Computed values

- In2Te2S (Imm2): HSE06 + spin-orbit coupling intrinsic electron or hole concentration at 900 K 9.8e+14 cm^-3